DFT results

At the DFT-r2SCAN level, a (010) slab of LaMg<sub>5</sub>Ir<sub>2</sub> (space group Immm) (top layer 2 Mg, then LaMgIr<sub>2</sub>) shows a work function of 3.34 eV.

According to DFT-r2SCAN, a (112) slab of Ti<sub>4</sub>NbIn<sub>3</sub> (space group I4/mmm) has a work function of 4.03 eV.

According to DFT-HSE06, a (101) slab of NbMo<sub>4</sub> (space group I4/m) (8.6 Å thick) has a work function of 3.74 eV.

At the DFT-r2SCAN level, a (010) slab of Rh<sub>2</sub>GeSb (space group Pmc2<sub>1</sub>) (top layer Sb, then Rh) shows a work function of 4.81 eV.

At the DFT-PBEsol level, a (010) slab of ZrPdGe (space group Pnma) (7.9 Å thick) shows a work function of 4.32 eV.

According to r2SCAN+rVV10, the (101) surface of Zr3BeP2 (space group Pnma) has a work function of 3.48 eV.

According to DFT-r2SCAN, a (110) slab of Bi<sub>2</sub>InS<sub>4</sub> (space group Pbam) (top layer Bi, then S) has a work function of 3.64 eV.

At the TM level, a 2D form of Hf<sub>3</sub>S<sub>2</sub>SeTe<sub>3</sub> (space group P31m) (number of layers: 2) (remark: doubtful) shows a work function of 4.68 eV.